According to r2SCAN, MgWB4 [P6/mmm, No. 191] has a shear modulus of 198 GPa, a Young's modulus of 457 GPa, a Poisson coefficient of 0.16, a density of 7.70 g/cm3, a bulk modulus −V(∂P/∂V) of 216 GPa and an elastic anisotropy index Aᵁ of 0.58. According to r²SCAN+rVV10, C12H12Br4O2 [C2/c, No. 15] has an occupation n_4p per Br atom of 5.0 and a VBM-referenced center of mass of the occupied Br 4p partial DOS of -2.22 eV. According to r2SCAN, LaNiIr2Al4 [R-3m, No. 166] has a L* value of 78, a CIELAB red-green coordinate a* of -1, a b* (CIELAB color) of 6 and a chroma (C*_ab) of 6. According to r2SCAN, La2MnZnN [P4/mmm] has an optical reflectivity R at 450 nm of 49 %, an optical reflectivity R at 550 nm of 54 %, an optical reflectivity R at 633 nm of 56 % and an optical reflectivity R at 650 nm of 56 %. Experimentally, ErIr3B2 (C2/m) has a density of 16.16 g/cm³ (calculated from unit cell, X-ray diffraction). At the r2SCAN level, ErIr3B2 [P6/mmm, No. 191] shows a shear modulus of 136 GPa, a Young's modulus of 350 GPa, a Poisson coefficient of 0.28, a density of 16 g/cm3, a bulk modulus −V(∂P/∂V) of 268 GPa and an elastic anisotropy index Aᵁ of 0.38. According to r2SCAN, Sc3S4 [I4/mmm, No. 139] has a ħω_p (intraband, unscreened) of 3.62 eV, a minimum unscreened plasma energy over polarizations of 3.12 eV, a ħω of the lowest plasmon of 1.39 eV, a width of the transparent region above the plasmon frequency of 0.03 eV, a percentage of solar radiation absorbed by an opaque slab of 66 % and a luminous transmittance T_lum for a 10 nm thin film of 73 %. According to r²SCAN+rVV10, C26H46O4 [P-1] has an E above hull of 111 meV atom⁻¹, a cohesive energy (E_coh) of 4.42 eV per atom and a density of 1.20 g/cm3. At the r2SCAN level, TlSb(AsO4)2 [P-3, No. 147] shows a calculated direct band gap with SOC of 3.58 eV.